Computed values

We ran Boltzmann equation in r2SCAN+U on MoWO₄ in Cmmm, orthorhombic (temperature: 300) and found that its r2SCAN+U BTE mode-averaged phonon linewidth normalized by frequency at 300 K is 0.84 % and its relative contribution of phonon coherences to the lattice thermal conductivity at 300 K (BTE, r2SCAN+U) is 0.56 %.
When InBa₃As₃ in Pnma, orthorhombic is calculated with r2SCAN+rVV10 shifted to the HSE06 gap, the refractive index n along [100] at λ = 589 nm is 3.60, the index of refraction along b at a wavelength of 589 nm is 3.71 and the refractive index along the c axis at 589 nm is 3.84.